Calculated properties

[r2SCAN+rVV10] C2/c PrNbO4(010) on P42/mnm TiO2(100): work of separation = 0.946 J/m², minimum interfacial distance = 1.78 angstrom, interfacial dipole = -0.720 eV
[r2SCAN+rVV10] TaS2(0001) on a Ca2Ge(100) substrate (remark: this method failed a lab check: work of separation): work of separation = 1.68 J/m²
[r2SCAN+rVV10] Au(111) on LiF(001) (rock salt structure) (remark: this method failed a lab check: a work of adhesion's change between two substrates): work of separation = 0.400 J/m², metal–substrate work of adhesion Wa (not exceeding 2σ_metal) = 0.401 J/m², contact angle = 132 degrees
[r2SCAN+rVV10] NiTe2(0001) on a MoSe2(0001) substrate (remark: this method failed a lab check: work of separation): work of separation = 0.33 J/m²
[r2SCAN+rVV10] TaB(010) on a TbHg(110) substrate: work of separation = 3.61 J/m², minimum interfacial distance = 2.95 angstrom, contact potential = 0.924 eV
[r2SCAN+rVV10] HfPdSn(110) on a trigonal Si3N4(10-10) substrate: work of separation = 2.68 J/m², minimum interfacial distance = 2.03 angstrom, interfacial dipole = -1.98 eV
[r2SCAN+rVV10] AlGaN2(100) [wurtzite (11-20)] on a ZnSe(110) substrate: work of separation = 0.84 J/m², minimum interfacial distance = 2.01 angstrom, interfacial dipole = -0.19 eV
[r2SCAN+rVV10] Hf5Al3N(10-10) on a MoP(0001) substrate: work of separation = 4.46 J/m², minimum interfacial distance = 2.58 angstrom, contact potential = 0.434 eV
[r2SCAN+rVV10] TiN(001)/X1 oxyorthosilicate-structured La2SiO5(100) (remark: this method failed a lab check: a work of adhesion's change between two substrates): work of separation = 1.16 J/m², metal–substrate work of adhesion Wa (not exceeding 2σ_metal) = 1.16 J/m², contact angle = 111 degrees
[r2SCAN+rVV10] HoAuSn(100) on a PbS(100) substrate: work of separation = 0.79 J/m², minimum interfacial distance = 2.60 angstrom
[r2SCAN+rVV10] bilayer BiSe2 (remark: this method failed a lab check: work of separation): work of separation = 0.344 J/m²
[r2SCAN+rVV10] ThN(111) on an As2O5(101) substrate (remark: this method failed a lab check: work of separation): work of separation = 8.62 J/m²